DFT results

r2SCAN run on monoclinic ZrO2 (P2_1/c), nearest-neighbor Y_Zr–Si_Zr pair finished: binding energy (positive if they attract) (Si_Zr(+1) + Y_Zr(-1) → Si_Zr–Y_Zr(0)) = 0.57 eV, binding energy (positive if they attract) (Si_Zr(0) + Y_Zr(-1) → Si_Zr–Y_Zr(-1)) = 0.39 eV
PBE0 run on HfZrO4 (Pc), La on Zr's site next to Y on Hf's site, an ordered alloy (remark: the host may rearrange around La_Zr–Y_Hf(+1); the host may rearrange around La_Zr(+1)) finished: binding energy (positive if they attract) (La_Zr(+1) + Y_Hf(0) → La_Zr–Y_Hf(+1)) = 0.85 eV
HSE06 run on baddeleyite-type HfO2, nearest-neighbor N_O–Ba_Hf pair (remark: Ba_Hf–N_O(+4) may not be converged; the host may rearrange around Ba_Hf–N_O(+4); the host may rearrange around Ba_Hf(+1); a lower state of Ba_Hf(+1) may be missing; the host may rearrange around N_O(+6); N_O(+6) may not be converged) finished: binding energy (positive if they attract) (Fermi level at the host's own trapped hole's level) = 0.90 eV
HSE06 run on zinc-blende GaAs (F-43m), O on As's site next to Si on As's site (remark: the host may rearrange around O_As–Si_As(-2); the host may rearrange around O_As(-1)) finished: binding energy (positive if they attract) (O_As(-1) + Si_As(-1) → O_As–Si_As(-2)) = -0.11 eV
r2SCAN run on wurtzite GaN, nearest-neighbor O_N–C_Ga pair finished: binding energy (positive if they attract) (C_Ga(+1) + O_N(+1) → C_Ga–O_N(+2)) = 0.66 eV
PBE0 run on alpha-quartz SiO2 (P3_221), nearest-neighbor Zr_Si–P_Si pair finished: binding energy (positive if they attract) (P_Si(+1) + Zr_Si(0) → P_Si–Zr_Si(+1)) = 0.41 eV
r2SCAN run on diamond cubic Si (Fd-3m), Sn on Si's site next to interstitial C finished: binding energy (positive if they attract) (Sn_Si(0) + C_i(+1) → Sn_Si–C_i(+1)) = 0.42 eV, binding energy (positive if they attract) (Sn_Si(0) + C_i(0) → Sn_Si–C_i(0)) = 0.41 eV, binding energy (positive if they attract) (Sn_Si(0) + C_i(-1) → Sn_Si–C_i(-1)) = 0.36 eV
HSE06 run on zincblende Si0.5Ge0.5, nearest-neighbor C_Si–As_Si pair, compositionally ordered alloy (remark: C_Si(0) can rearrange into a lower defect) finished: binding energy (positive if they attract) (between neutral defects) = 0.05 eV